Computed values

Nd2FeAlO6 in P21/c was studied in r²SCAN+U (remark: 4f moments left out), where its total spin moment equals 0.00 μB/formula unit.
Within r2SCAN, CsTi2O3F3 in I41 is found to have a total spin moment of 0.00 μB/formula unit.
Within r2SCAN, Cs₂PtP₂ in I4/mmm is found to have a total spin moment of 0.00 μB/formula unit.
Al4C2SeS in I-4 was studied in HSE06, where its total spin moment equals 0.00 μB/formula unit.
Within r2SCAN, B₂AsP in P3m1 is found to have a total spin moment of 0.00 μB/formula unit.
Within PBE, Ta₃VS₁₀ in P4mm (remark: another spin order may be lower) is found to have a total spin moment of 1.01 μB/formula unit.
H₄BN in Amm2 was studied in r²SCAN+rVV10, where its total spin moment equals 0.00 μB/formula unit.
Within r²SCAN+rVV10, Y₃AsSe₃ in Pm3̄m is found to have a total spin moment of 0.00 μB/formula unit.